HSE06 gives MgBiO3 [R-3, No. 148] (ε_biax = -1% in the (10-10) plane) a lowest Γ-point phonon frequency excluding acoustic modes (imaginary reported as negative) of 99.90 1/cm.
HSE06 gives Cd2HfZn3 [P4/mmm, No. 123] a lowest Γ-point phonon frequency excluding acoustic modes (imaginary reported as negative) of 59.06 1/cm.
LDA predicts that stannite Ag2ZnGeS4 has a lowest Γ-point phonon frequency excluding acoustic modes (imaginary reported as negative) of 49.91 1/cm.
r2SCAN predicts that NaRhF6 [R-3, No. 148] (remark: doubtful: two programs disagree under PBEsol) has a lowest Γ-point phonon frequency excluding acoustic modes (imaginary reported as negative) of -856.8 1/cm.
PBEsol predicts that HgSb2Se2Cl2 [C2/m] (+2.4% biaxial strain in the (001) plane) has a lowest Γ-point phonon frequency excluding acoustic modes (imaginary reported as negative) of 15.86 1/cm.
MACE-MPA-0 (machine-learned potential) predicts that wurtzite cadmium monoxide [P63mc, No. 186] (under uniaxial strain of +1% in the [1-100] direction) has a lowest Γ-point phonon frequency excluding acoustic modes (imaginary reported as negative) of 55.77 1/cm.
PET-OMat-S (machine-learned potential) gives Zr2Co3Al [R-3m, No. 166] a lowest Γ-point phonon frequency excluding acoustic modes (imaginary reported as negative) of 94.08 1/cm.
LDA+U gives RuP4 (ruthenium tetraphosphide) [C2221, No. 20] a lowest Γ-point phonon frequency excluding acoustic modes (imaginary reported as negative) of 148.4 1/cm.
r2SCAN gives Ca4Mg [I4/m, No. 87] a lowest Γ-point phonon frequency excluding acoustic modes (imaginary reported as negative) of 85.91 1/cm.
PBEsol predicts that Cs2LiAgThO4 [Cm, No. 8] (at the lattice parameters of Rb2LiAgThO4) has a lowest Γ-point phonon frequency excluding acoustic modes (imaginary reported as negative) of 54.37 1/cm.
r²SCAN+rVV10 predicts that SnGe3S4 [Pm] (-2.4% biaxial strain in the (001) plane) has a lowest Γ-point phonon frequency excluding acoustic modes (imaginary reported as negative) of 41.96 1/cm.
PET-OMAD-S (machine-learned potential) predicts that Ba2Au3Si [Pmm2, No. 25] has a lowest Γ-point phonon frequency excluding acoustic modes (imaginary reported as negative) of 50.57 1/cm.
PBEsol gives δ-AuSn (under uniaxial strain of -0.5% in the [0001] direction) a lowest Γ-point phonon frequency excluding acoustic modes (imaginary reported as negative) of 52.59 1/cm.
r2SCAN predicts that K2CdSnS4 [C2, No. 5] (under uniaxial strain of -0.8% in the [010] direction) has a lowest Γ-point phonon frequency excluding acoustic modes (imaginary reported as negative) of 62.26 1/cm, a ⟨ε∞⟩ of 4.212 and a zero-frequency electronic refractive index (directional average) of 2.052.
r²SCAN+rVV10 predicts that Pb2P2Te5 [P-3m1, No. 164] has a lowest Γ-point phonon frequency excluding acoustic modes (imaginary reported as negative) of -60.02 1/cm.
r2SCAN predicts that BeZn5Te6 [P3m1, No. 156] has a lowest Γ-point phonon frequency excluding acoustic modes (imaginary reported as negative) of 28.02 1/cm.
PET-OMat-S (machine-learned potential) gives SrCa2Si [P4/mmm, No. 123] a lowest Γ-point phonon frequency excluding acoustic modes (imaginary reported as negative) of 58.46 1/cm.
MACE-MPA-0 (machine-learned potential) gives ZnCuSn2O6 [R3] a lowest Γ-point phonon frequency excluding acoustic modes (imaginary reported as negative) of 104.2 1/cm.
PET-OMAD-S (machine-learned potential) predicts that WMoPt2Al4 [Pmmm, No. 47] has a lowest Γ-point phonon frequency excluding acoustic modes (imaginary reported as negative) of 86.99 1/cm.
r²SCAN+D3(BJ) predicts that MoW2N6 [C222, No. 21] (at 1 GPa) has a lowest Γ-point phonon frequency excluding acoustic modes (imaginary reported as negative) of -49.74 1/cm.
r2SCAN predicts that Sr3VO4 [P2/c] has a lowest Γ-point phonon frequency excluding acoustic modes (imaginary reported as negative) of 93.71 1/cm.
vdW-DF-cx gives SrLaAg2Sn2 [P-3m1, No. 164] a lowest Γ-point phonon frequency excluding acoustic modes (imaginary reported as negative) of -34.36 1/cm.
HSE06 gives Sc2CSb [P63/mmc, No. 194] a lowest Γ-point phonon frequency excluding acoustic modes (imaginary reported as negative) of 60.03 1/cm.
MACE-MPA-0 (machine-learned potential) gives InScO2 [R-3m, No. 166] a lowest Γ-point phonon frequency excluding acoustic modes (imaginary reported as negative) of 92.72 1/cm.
PBEsol gives CrNi3Zn2 [P4/mmm, No. 123] (at the lattice parameters of MoNi3Zn2) a lowest Γ-point phonon frequency excluding acoustic modes (imaginary reported as negative) of 101.1 1/cm.
PBEsol gives Co2FeSi [Fm-3m, No. 225] (+2.25% biaxial strain parallel to (001), zero out-of-plane strain) a lowest Γ-point phonon frequency excluding acoustic modes (imaginary reported as negative) of 210.1 1/cm.
PET-OMAD-S (machine-learned potential) gives Hf2CuB2 [Cmmm, No. 65] a lowest Γ-point phonon frequency excluding acoustic modes (imaginary reported as negative) of 127.0 1/cm.
r²SCAN+D3(BJ) gives Hf2TiSe3Te3 [P3m1] (at 1 GPa) a lowest Γ-point phonon frequency excluding acoustic modes (imaginary reported as negative) of 21.00 1/cm.
rVV10 gives InAlTe3 [Cmc21, No. 36] a lowest Γ-point phonon frequency excluding acoustic modes (imaginary reported as negative) of 22.79 1/cm.
PBEsol gives MgPt4PdSb [P4/mmm, No. 123] a lowest Γ-point phonon frequency excluding acoustic modes (imaginary reported as negative) of 72.81 1/cm, a phonon contribution to the basal-plane electrical resistivity at 300 K of 10.99 μΩ cm, a phonon contribution to the c-axis resistivity at 300 K of 10.61 μΩ cm, a total EPC strength λ of 0.194 and an electron mean free path λ (300 K) of 15.86 nm.
PBEsol predicts that Nowotny–Juza lithium zinc phosphide has a lowest Γ-point phonon frequency excluding acoustic modes (imaginary reported as negative) of 238.9 1/cm, a Tr(κL)/3 at 300 K of 10.12 W m⁻¹ K⁻¹ and a mean κ_lat of the monoisotopic crystal at T = 300 K of 10.36 W m⁻¹ K⁻¹.
LDA predicts that TiIrRuSn [I-4m2, No. 119] has a lowest Γ-point phonon frequency excluding acoustic modes (imaginary reported as negative) of 132.4 1/cm.